1. Ge3BiGaTe6 (space group Cm), neutral Ge vacancy (site 2 of 3), 33-atom cell: HSE06 DOS near EF (about ±0.4 eV) 0.257 states/eV per atom
2. Fe6BSi2 (space group P-62m): PBEsol DOS near EF (about ±0.4 eV) 0.715 states/eV per atom, spin polarisation of the electronic states near the Fermi level -40.66 %, largest local magnetic moment (spin contribution) 2.142 μB, MAE (positive for easy axis) 0.020 meV/atom, magnetocrystalline anisotropy energy per unit volume (positive values favor an easy axis) 0.311 MJ/m³, orbital magnetic moment of the most magnetic element 0.046 μB
3. Zr2N (space group No. 136): PBEsol DOS near EF (about ±0.4 eV) 0.525 states/eV per atom
4. Sc2SnO2 (space group No. 139): optPBE-vdW DOS near EF (about ±0.4 eV) 0.182 states/eV per atom
5. Pt3Ge2 (space group Cmcm), Re substituting for Pt (10-fold site), 5.56% Re: r2SCAN+SOC DOS near EF (about ±0.4 eV) 0.413 states/eV per atom
6. AuAg2Sn2 (space group No. 107): PBEsol DOS near EF (about ±0.4 eV) 0.364 states/eV per atom
7. ZrNiSi (space group No. 62): r2SCAN DOS near EF (about ±0.4 eV) 0.428 states/eV per atom, GH 107.1 GPa, Young's modulus (Voigt–Reuss–Hill average) 266.2 GPa, Poisson's ratio νH in the Hill approximation 0.243, isotropic aggregate VP 6.894 km s⁻¹, transverse wave speed cT in a polycrystalline solid 4.019 km s⁻¹
8. Y8ZnTe4Se3 (space group R-3m), neutral Te interstitial, 32-atom cell: r2SCAN DOS near EF (about ±0.4 eV) 0.448 states/eV per atom
9. Zr3PdPt2Zn3In3 (space group No. 44), pressure: 10 GPa: optB88-vdW DOS near EF (about ±0.4 eV) 0.354 states/eV per atom
10. RuCu3Zn4 (space group No. 123): r2SCAN DOS near EF (about ±0.4 eV) 0.349 states/eV per atom
11. V6WSi (space group No. 200), substitutional Mo on the vanadium site, site fraction 1/24: r2SCAN DOS near EF (about ±0.4 eV) 0.843 states/eV per atom
12. Ca2MgCu2 (space group P-3m1), neutral N interstitial, 30-atom cell: PBEsol DOS near EF (about ±0.4 eV) 0.581 states/eV per atom
13. NbWMoCo5 (space group No. 38), neutral vacant Mo site, periodic cell with 32 atoms: PBEsol DOS near EF (about ±0.4 eV) 1.110 states/eV per atom, total magnetic moment per cell 0.001 μB, largest local magnetic moment (spin contribution) 0.000 μB
14. Sr3Cu4Al2 (space group No. 12): HSE12 DOS near EF (about ±0.4 eV) 0.375 states/eV per atom
15. Hf4SSe4Te3 (space group No. 1), substitutional Zr on the Hf site (next to 2 Se and 4 Te), site fraction 1/8: MGGAC DOS near EF (about ±0.4 eV) 0.149 states/eV per atom
16. Ti2Ge (space group No. 140): TM DOS near EF (about ±0.4 eV) 0.620 states/eV per atom